DFT results

Compound & Case & Theory & Remark & Result \\
\hline
amorphous HfSiO4 & interstitial C, mean over sites & HSE & this method failed its lab check; a learned potential made the glass & effective electron–electron correlation energy U (charge state +2) 2.94 eV; effective electron–electron correlation energy U (charge state +1) -0.77 eV; effective electron–electron correlation energy U (charge state 0) 0.98 eV; effective electron–electron correlation energy U (charge state -1) 0.11 eV; effective electron–electron correlation energy U (charge state -2) 0.99 eV \\
amorphous Si3N4 & interstitial Zn, mean over sites & HSE & this method failed its lab check in oxides; a learned potential made the glass & effective electron–electron correlation energy U (charge state +1) -0.14 eV \\
non-crystalline Si$_{0.4}$N$_{0.4}$O$_{0.2}$ & F$_\text{O}$ center, site-averaged & HSE & this method failed its lab check in oxides; a learned potential made the glass; only 1 of 6 sites gave a value & effective electron–electron correlation energy U (charge state 0) -0.30 eV \\
non-crystalline Te$_{0.3333}$O$_{0.6667}$ & Sb$_\text{Te}$ center, site-averaged & HSE & this method failed its lab check; a learned potential made the glass & effective electron–electron correlation energy U (charge state 0) -1.53 eV \\
non-crystalline Al$_{0.25}$Hf$_{0.125}$O$_{0.625}$ & Ta$_\text{Hf}$ center, site-averaged & HSE & this method failed its lab check; a learned potential made the glass & effective electron–electron correlation energy U (charge state 0) 0.63 eV \\
non-crystalline Hf$_{0.3333}$O$_{0.6667}$ & Cu$_\text{i}$ center, site-averaged & HSE & this method failed its lab check; a learned potential made the glass & effective electron–electron correlation energy U (charge state +2) 1.63 eV; effective electron–electron correlation energy U (charge state +1) 2.80 eV; effective electron–electron correlation energy U (charge state 0) -0.73 eV \\
non-crystalline Ti$_{0.3333}$O$_{0.6667}$ & Cr$_\text{Ti}$ center, site-averaged & HSE & this method failed its lab check; a learned potential made the glass; only 2 of 6 sites gave a value & effective electron–electron correlation energy U (charge state -1) 1.62 eV \\
non-crystalline Al$_{0.5}$N$_{0.5}$ & Cl$_\text{i}$ center, site-averaged & HSE & this method failed its lab check in oxides; a learned potential made the glass & effective electron–electron correlation energy U (charge state 0) 0.10 eV \\
non-crystalline Ta$_{0.2857}$O$_{0.7143}$ & Os$_\text{Ta}$ center, site-averaged & HSE & this method failed its lab check; a learned potential made the glass & effective electron–electron correlation energy U (charge state 0) 0.91 eV; effective electron–electron correlation energy U (charge state -1) 0.61 eV; effective electron–electron correlation energy U (charge state -2) 0.59 eV \\
non-crystalline In$_{0.1429}$Ga$_{0.1429}$Zn$_{0.1429}$O$_{0.5714}$ & N$_\text{i}$ center, site-averaged & HSE & this method failed its lab check; a learned potential made the glass & effective electron–electron correlation energy U (charge state 0) 0.45 eV; effective electron–electron correlation energy U (charge state -1) 1.30 eV; effective electron–electron correlation energy U (charge state -2) -0.93 eV \\